DFT results

| crystal | symmetry | functional | unit cell volume (Z = 2) [Å³] |
|---|---|---|---|
| IrO4Ta | #65 | GGA-PBE | 139.0 |